Computed values

| Crystal | Space group | Functional | Cell volume (36 atoms) [Å³] |
|---|---|---|---|
| Rh$_6$Al$_2$B | Fm-3m | PET-MAD-S 1.6 (machine-learned potential) | 472.5 |